Computed values

With r²SCAN, we obtain for CaLaPdAu [F-43m] a cell volume V of 388.2 Å³ and a number of atoms in the cell of 16.

Calculations on Mg3Al2O6 [R-3m] with r²SCAN yield a cell volume V (hexagonal axes, 33 atoms) of 330.0 Å³.